Computed values

Task: estimate the PET-OMat-S (machine-learned potential) result for HgBeZn2S4 in R3m.
Answer: unit cell volume (hexagonal axes) 485.1 Å³ and number of formula units Z 3

Q: What does DFT (PBEsol) give for Mo$_6$TiPt in Pm$\bar{3}$?
A: The unit cell volume (8 atoms) is 122.6 Å³ and the volume per atom is 15.33 Å³.

Task: estimate the r²SCAN+rVV10 result for Ra2YSbO6 in Fm-3m.
Answer: unit-cell volume 612.4 Å³ and number of formula units Z 4

Task: estimate the PET-OMAD-S+D3(BJ) (machine-learned potential) result for hafnium(II) chloride in Fmm2.
Answer: conventional cell volume 236.0 Å³, number of atoms in the cell 12 and volume per atom 19.67 Å³

Q: What does r²SCAN+D3(BJ)-ATM give for ZrTe2Se in P21/m?
A: The unit cell volume (Z = 2) is 222.0 Å³.

Task: estimate the hybrid DFT (HSE06) result for SnTe$_7$S$_8$O$_{32}$ in P1.
Answer: cell volume 734.9 Å³ and number of atoms in the cell 48

Q: What does PET-OMat-S (machine-learned potential) give for rutile niobium(IV) oxide in P4$_2$/mnm?
A: The unit cell volume is 73.68 Å³, the number of atoms in the cell is 6 and the volume per atom is 12.28 Å³.

Task: estimate the PBEsol+D3(BJ) result for tetragonal silicon(IV) sulfide in I$\bar{4}$2d.
Answer: volume of the conventional unit cell 242.8 Å³ and number of formula units Z 4

Q: What does r²SCAN+D3(BJ) give for NbP$_6$O$_{12}$ in R$\bar{3}$?
A: The unit cell volume (hexagonal axes, Z = 3) is 818.0 Å³.

Task: estimate the DFT (r2SCAN) result for Sr$_2$Au$_3$Cd in Cm.
Answer: unit-cell volume 305.6 Å³ and number of atoms in the cell 12

Q: What does r²SCAN+U give for Ca$_3$Fe$_3$(AsO$_4$)$_4$ in P2$_1$/c?
A: The volume of the conventional unit cell (Z = 2) is 711.9 Å³.

Task: estimate the PET-OMat-S (machine-learned potential) result for In$_3$PAsSb in Imm2.
Answer: cell volume V 368.8 Å³ and number of atoms in the cell 12

Q: What does MACE-MPA-0 (machine-learned potential) give for Mg$_3$ZrAg$_4$ in P4/mmm?
A: The volume of the unit cell (8 atoms) is 155.0 Å³.

Task: estimate the DFT (PBEsol) result for ScHfCoNi in F$\bar{4}$3m.
Answer: cell volume V (Z = 4) 241.0 Å³

Task: estimate the DFT (PBEsol) result for Hf$_2$IrGe$_2$ in P4/mbm.
Answer: unit cell volume (Z = 2) 168.8 Å³

Q: What does r²SCAN+rVV10 give for AcGaS$_3$ in C2/m?
A: The volume of the unit cell (20 atoms) is 488.2 Å³.

Q: What does r²SCAN+rVV10 give for TaNCl in P21/m?
A: The cell volume V is 206.4 Å³ and the number of atoms in the cell is 12.

Q: What does DFT (r2SCAN) give for KAsF6 in C2/m?
A: The cell volume V (16 atoms) is 240.1 Å³.

Q: What does DFT (r2SCAN) give for Ti$_{19}$Se$_{20}$ in P1?
A: The unit cell volume is 712.1 Å³ and the number of atoms in the cell is 39.

Q: What does SCAN+rVV10 give for CaMnTe$_2$O$_8$ in C2/m?
A: The unit cell volume (Z = 2) is 332.9 Å³.

Q: What does DFT (PBEsol) give for the neodymium rhodium silicide NdRh2Si2 in No. 139?
A: The cell volume V (Z = 2) is 166.0 Å³ and the volume per atom is 16.60 Å³.

Task: estimate the DFT (r2SCAN) result for Pd$_8$Al$_{11}$ in P3m1.
Answer: unit cell volume 314.4 Å³ and number of atoms in the cell 19

Q: What does RPBE give for Hg$_2$Mg$_3$ZnSe$_6$ in P1?
A: The conventional cell volume (Z = 1) is 348.4 Å³.

Q: What does DFT (r2SCAN) give for Pa2Pt in Fmmm?
A: The conventional cell volume is 545.3 Å³ and the number of atoms in the cell is 24.